Computed values

crystal  symmetry  method  αV/3 at 300 K (r2SCAN, full QHA) [ppm/K]  fraction of the positive contribution to thermal expansion canceled by modes with negative Grüneisen parameters at 300 K (r2SCAN) [%]  r2SCAN-calculated κph/CLTE at T = 300 K [MW/m]
SnCaN2  R-3m, no. 166  r2SCAN meta-GGA  9.2  0.00  1.86